DFT results

We ran DFT (r2SCAN) on intermetallic Pd2CoAu [P4/mmm, No. 123] and found that its net moment is 2.63 μB/formula unit.
When CuGa2Si4O12 [C2, No. 5] is calculated with r2SCAN+U+rVV10 (remark: the magnetic order is undecided), the total spin moment is 1.00 μB per formula unit.